formula & symmetry & theory & result \\
\hline
UY6O12 & R-3, #148 & r2SCAN & C_V,m at 50 K 53 J/(mol K); C_V,m at 100 K 158 J/(mol K); C_V,m at 200 K 310 J/(mol K); C_V,m at 298 K 380 J/(mol K); C_V,m at 600 K 446 J/(mol K); C_V,m at 1000 K 464 J/(mol K) \\
Sc3ZrB8 & P6/mmm & r²SCAN, quasi-harmonic to first order, at constant pressure, with the electrons' part, if any & constant-pressure heat capacity C_p at 300 K computed with the r2SCAN functional 198 J/(mol K) \\